Simulation summary

DFT-r2SCAN gives N₂Sc₃ in R3̄m an imaginary part of the dielectric constant due to interband transitions at 3 eV of 4.6 and an imaginary part of the dielectric constant due to interband transitions at 5 eV of 7.0.

DFT-r2SCAN gives Co₄MnSc in F4̄3m an imaginary part of the dielectric constant due to interband transitions at 0.5 eV of 27, an imaginary part of the dielectric constant due to interband transitions at 0.75 eV of 37, an imaginary part of the dielectric constant due to interband transitions at 1 eV of 64, an imaginary part of the dielectric constant due to interband transitions at 1.25 eV of 57, an imaginary part of the dielectric constant due to interband transitions at 1.5 eV of 34 and an imaginary part of the dielectric constant due to interband transitions at 2 eV of 19.

DFT-r2SCAN predicts that Ir₆TiW in P4/mmm has an imaginary part of the dielectric constant due to interband transitions at 0.5 eV of 15, an imaginary part of the dielectric constant due to interband transitions at 0.75 eV of 27, an imaginary part of the dielectric constant due to interband transitions at 1 eV of 29, an imaginary part of the dielectric constant due to interband transitions at 1.25 eV of 44, an imaginary part of the dielectric constant due to interband transitions at 1.5 eV of 38 and an imaginary part of the dielectric constant due to interband transitions at 2 eV of 50.

DFT-r2SCAN gives Al₃Hf₂NiRh₂Ti in Amm2 an imaginary part of the dielectric constant due to interband transitions at 3 eV of 16 and an imaginary part of the dielectric constant due to interband transitions at 5 eV of 9.3.